Simulation summary

Q: What does TASK give for Ge3H10Cl2N2O4 [P-1] (remark: doubtful)?
A: The orientationally averaged effective hole mass (harmonic average) is 6.521 mₑ.

Task: estimate the r²SCAN result for ordered In$_{0.25}$Al$_{0.75}$Sb$_{0.25}$As$_{0.75}$ [P3m1].
Answer: orientationally averaged effective hole mass (harmonic average) 0.249 mₑ